DFT results

crystal, space group, system, functional, remark, result
manganostibite (AsMn7O12Sb), -, -, HSE06, -, computed band gap 2.08 eV
CsCl-type HgNd, -, -, r2SCAN, -, unscreened plasma energy of free electrons 4.65 eV; lowest plasmon 12.02 eV; plasmonic quality −ε1/ε2 at 633 nm 0.16; sunlight absorbed by an opaque piece 41 %; daylight through a 10 nm film 28 %; mean interband ε2 from 800 to 2500 nm 29
orthorhombic AuCuSe4Sn2, Fmm2, 119Sn Mössbauer spectrum, r²SCAN+rVV10, -, isomer shift against CaSnO3 or SnO2 (Sn) 2.92 mm/s; quadrupole splitting (Sn) 0.34 mm/s; field gradient Vzz (Sn) -4.06 ×10²¹ V/m²; field gradient's asymmetry (Sn) 0.24
Al0.66Hf0.34O1.67 glass, -, -, r²SCAN+rVV10, a learned potential made the glass, density 5.761 g/cm³; Young's modulus 153.882 GPa; mean coordination of the cations 5.145; mean bond length 1.929 Å; formation energy -3.411 eV/atom
FrSbBrF3, P-1, -, r2SCAN, -, vibrational free energy (50 K) 30 meV/atom; vibrational free energy (100 K) 23 meV/atom; vibrational free energy (200 K) -5 meV/atom; vibrational free energy (298 K) -43 meV/atom; vibrational free energy (600 K) -202 meV/atom; vibrational free energy (1000 K) -471 meV/atom
ZnAl2SeTe3, P1, -0.75% uniaxial strain along [001], vdW-DF-C09, -, volume 28.7 Å³/atom
palmierite-type strontium orthovanadate, -, -1% (10-10) biaxial strain, LDA, doubtful, hole mass (harmonic mean over directions) 2.009 m_e
BaMo6O10, Pnma, -, r²SCAN+U, -, energy above hull 171 meV/atom; density 6.72 g/cm³
monoclinic Cl2Co4O12SrTe4, C2/c, -, r²SCAN+U+rVV10, -, energy of formation -1.43 eV/atom
hexagonal AsCr2Se, P-6m2, -, r2SCAN, -, interband ε2 (0.5 eV) 35; interband ε2 (0.75 eV) 18; interband ε2 (1 eV) 13; interband ε2 (1.25 eV) 15; interband ε2 (1.5 eV) 11; interband ε2 (2 eV) 8.1
BaSrTe2, R-3m, "(10-10) surface, 8.3 Å film", r2SCAN, -, computed smallest direct gap 1.049 eV
rhombohedral AlPSi, R3m, -, r2SCAN, -, Frohlich mass (hole) 0.52 m_e; Frohlich mass (electron) 0.56 m_e
Rb4UNp3S8, R-3m, -, r²SCAN+rVV10, -, "electrons per atom (filled shells, Rb 4p) 6.0; band centre from the Fermi level (filled shells, Rb 4p) -12.54 eV; electrons per atom (filled shells, U 6d) 2.0; electrons per atom (filled shells, U 5f) 3.1; band centre from the Fermi level (filled shells, U 5f) -0.51 eV; electrons per atom (filled shells, Np 6d) 1.9"
WNi2, Immm, +1% biaxial strain in the (001) plane, SevenNet-0 (machine-learned potential), -, "energy relative to the unstrained cell 3.044 meV/atom; mean in-plane stress, positive in tension 3.915 GPa"
trigonal ordered Mg0.5Hg0.25Zn0.25S, P3m1, pressure: 2 GPa, r2SCAN, -, static permittivity 9.0
Pd8BBi2, C2/m, -, r2SCAN, -, states at the Fermi level per eV per atom of its element (Pd 4d) 0.27; states at the Fermi level per eV per atom of its element (B 2p) 0.14; states at the Fermi level per eV per atom of its element (Bi 6s) 0.079; states at the Fermi level per eV per atom of its element (Bi 6p) 0.50
monoclinic C5H9LiO2, P21/c, -, r²SCAN+rVV10, -, computed least direct gap 5.70 eV
monoclinic Ag2CdS3SeSn, Cm, "substitutional Sr on the Ag site, under the most favorable growth conditions for the defect", r²SCAN+rVV10 with HSE06 band edges, -, formation energy with Fermi level at valence band top (charge +1) 0.54 eV; formation energy with Fermi level at valence band top (charge 0) 1.65 eV; formation energy with Fermi level at valence band top (charge -1) 3.23 eV
tetragonal CoF6K2Mg, P4/mmm, -, r²SCAN+U shifted to the HSE06 gap, -, refractive index at long wavelengths 1.46; electronic permittivity 2.12; refractive index at 589 nm 1.46; birefringence at long wavelengths 0.010; birefringence at 589 nm 0.011; Abbe number 94
C10H8MnN6O4S2, P-1, -, r²SCAN+rVV10, -, net moment 0.00 μB/atom
In0.4375Ga0.5625As0.4375P0.5625/In0.375Ga0.625P on GaAs(110), -, -, HSE06 + SOC, -, electron barrier from the first layer into the second 0.192 eV; hole barrier from the first layer into the second 0.289 eV; computed first layer's gap 1.453 eV; computed second layer's gap 1.935 eV
tetragonal Au4Ba2MgSi3, P-4m2, "neutral Si vacancy defect (4-fold site), 40-atom supercell, referenced to the pure elements", PBEsol, -, defect formation energy 1.33 eV
tetragonal Ag2BiCaSb, P4/nmm, -, r²SCAN+rVV10, -, mean interband ε2 from 800 to 2500 nm 12
D03 Ta3W, -, at a temperature of 300 K, r2SCAN, "metallic, and in good metals electrons carry most of the heat; the lattice part leaves out scattering by electrons, so may be too high", electronic thermal conductivity by Wiedemann Franz at 300 K 71 W/(m K); lattice thermal conductivity 64 W/(m K); isotopically pure lattice thermal conductivity 68 W/(m K); lattice thermal conductivity in 100 nm grains 33 W/(m K); lattice thermal diffusivity 28 mm²/s; isochoric heat capacity 2.30 MJ/(m³ K); heat capacity weighted anharmonic linewidth percent of frequency 0.16